Formula & Symmetry & Method & Result \\
\hline
As$_3$NSc$_4$ & Pm$\bar{3}$m, cubic & PET-OMAD-S (machine-learned potential) & unit cell volume (Z = 1) 143.2 Å³; volume per atom 17.90 Å³ \\
Li4V3OF11 & P1 & r2SCAN+U & unit cell volume 197.4 Å³; number of formula units Z 1; volume per atom 10.39 Å³ \\
In2Al2As2PSb & Amm2 & DFT-PBEsol & unit cell volume 419.8 Å³; number of formula units Z 2 \\
AlGa$_3$In$_2$NP$_5$ & Cm, monoclinic & DFT (r2SCAN) & unit cell volume (Z = 2) 486.1 Å³ \\